{"compound": "delafossite CuScO2", "space_group": "R-3m", "method": "r²SCAN", "high-frequency relative permittivity used in polaron modelling": 5.50, "total (electronic + ionic) dielectric constant used for polaron modeling": 12.6}